ZrRhAs (zirconium rhodium arsenide) in P31m, Hᵢ[0], supercell of 27 atoms by r²SCAN → maximum displacement of a host atom from its unrelaxed position 0.250 Å
YScGa2N4 in P2/m, neutral F interstitial, 32-atom cell by r²SCAN → maximum displacement of a host atom from its unrelaxed position 1.784 Å
Cs₃GeF₇ in P4/mbm, Csᵢ[0], supercell of 44 atoms by r²SCAN → maximum displacement of a host atom from its unrelaxed position 1.232 Å